Calculated properties

## YAlGe2 (space group I4/mmm)
r2SCAN results
absorption cross section per unit volume of a small sphere in water from 400 to 700 nm: 9.4 μm²/μm³
absorption cross section per unit volume of a small sphere in water from 700 to 1350 nm: 5.4 μm²/μm³

## MnFe3 (space group #225)
r2SCAN results
absorption cross section per unit volume of a small sphere in water from 400 to 700 nm: 17 μm²/μm³
absorption cross section per unit volume of a small sphere in water from 700 to 1350 nm: 7.6 μm²/μm³

## Ir3Sn4 (space group #166)
r2SCAN results
absorption cross section per unit volume of a small sphere in water from 400 to 700 nm: 16 μm²/μm³
absorption cross section per unit volume of a small sphere in water from 700 to 1350 nm: 6.1 μm²/μm³

## Sc6InP2S3 (space group #12)
r2SCAN results
absorption cross section per unit volume of a small sphere in water from 400 to 700 nm: 22 μm²/μm³
absorption cross section per unit volume of a small sphere in water from 700 to 1350 nm: 9.0 μm²/μm³

## BaNiAs2 (space group #42)
r2SCAN results
absorption cross section per unit volume of a small sphere in water from 400 to 700 nm: 17 μm²/μm³
absorption cross section per unit volume of a small sphere in water from 700 to 1350 nm: 7.0 μm²/μm³

## CaLa2SiN (space group P4/mmm)
r2SCAN results
absorption cross section per unit volume of a small sphere in water from 400 to 700 nm: 14 μm²/μm³
absorption cross section per unit volume of a small sphere in water from 700 to 1350 nm: 9.1 μm²/μm³

## ordered Hf0.5Ti0.5Pd7 (space group #123)
r2SCAN results
absorption cross section per unit volume of a small sphere in water from 400 to 700 nm: 13 μm²/μm³
absorption cross section per unit volume of a small sphere in water from 700 to 1350 nm: 4.2 μm²/μm³

## BaPt3 (space group #166)
r2SCAN results
absorption cross section per unit volume of a small sphere in water from 400 to 700 nm: 18 μm²/μm³
absorption cross section per unit volume of a small sphere in water from 700 to 1350 nm: 2.8 μm²/μm³

## TiNb12In3 (space group #47)
r2SCAN results
absorption cross section per unit volume of a small sphere in water from 400 to 700 nm: 13 μm²/μm³
absorption cross section per unit volume of a small sphere in water from 700 to 1350 nm: 3.9 μm²/μm³

## Zr2Ni7 (space group #12)
r2SCAN results
absorption cross section per unit volume of a small sphere in water from 400 to 700 nm: 13 μm²/μm³
absorption cross section per unit volume of a small sphere in water from 700 to 1350 nm: 3.7 μm²/μm³

## Zr6Pd16Al7 (space group #225)
r2SCAN results
absorption cross section per unit volume of a small sphere in water from 400 to 700 nm: 17 μm²/μm³
absorption cross section per unit volume of a small sphere in water from 700 to 1350 nm: 5.1 μm²/μm³

## Ca2Ni3PdSn4 (space group #115)
r2SCAN results
absorption cross section per unit volume of a small sphere in water from 400 to 700 nm: 28 μm²/μm³
absorption cross section per unit volume of a small sphere in water from 700 to 1350 nm: 5.5 μm²/μm³